DFT results

We ran DFT (r2SCAN) on Sr2Cu3ZnSn4 (#115) and found that its ρλ along the worst axis is 27.6 ×10⁻¹⁶ Ω m². We ran PBEsol+SOC on SrPt3P (#129) and found that its ωp is 3.4 eV, its square root of the mean-square Fermi velocity is 0.42 ×10⁶ m/s, its electronic density of states N(EF) for both spin directions is 0.45 per eV per atom, its dimensionless electron–phonon coupling (EPC) strength λ is 1.25, its transport electron-phonon coupling constant is 1.04 and its λtr-weighted median phonon energy is 5.8 meV.